DFT results

With r²SCAN, we obtain for the Mn3Co4Al (101) surface (space group I4/mmm) (terminated by Mn over Co, Mn, Co and Mn) a vacuum work function of 3.90 eV.

Calculations on the Zr2Rh2Au (100) surface (space group P4/mbm) (3.7 Å thick) with PBEsol yield a vacuum work function of 4.05 eV.

Calculations on the (100) surface of Sc2IrPt (space group P4/mmm) (ending in half a plane of IrPt over 2 Sc) with r²SCAN yield a vacuum work function of 4.10 eV.

With r²SCAN, we obtain for the Hf3Zr2Fe2 (001) surface (space group C2/m) (terminated by Hf over Fe) a vacuum work function of 3.21 eV.

With r²SCAN, we obtain for the (10-11) surface of Mg2Rh3Sb2 (space group R3m) (ending in Mg over Rh, Sb, Rh, Mg and Rh) a vacuum work function of 3.61 eV.

Calculations on the HfBeB (10-12) surface (space group P63/mmc) with r²SCAN yield a vacuum work function of 4.18 eV.

Calculations on the MgLaRhSi2 (100) surface (space group I-4m2) (6.2 Å thick) with HISS yield a vacuum work function of 3.70 eV.

With vdW-DF3-opt1, we obtain for the Y3Ge2 (101) surface (space group P4/mbm) (7.3 Å thick) a vacuum work function of 3.36 eV.

With r²SCAN+D3(BJ), we obtain for the (100) surface of V5Pd (space group C2/m) (4.4 Å film) (remark: doubtful) a vacuum work function of 3.60 eV.

Calculations on the Zr3FeAl3Si2 (10-10) surface (space group P-62m) (11.4 Å thick) with r²SCAN yield a vacuum work function of 3.59 eV.

With r²SCAN+D4, we obtain for the LaSiC6 (0001) surface (space group P6/mmm) a vacuum work function of 3.37 eV.

With r²SCAN+rVV10, we obtain for the Sc3Sb2Se (103) surface (space group Immm) a vacuum work function of 3.70 eV.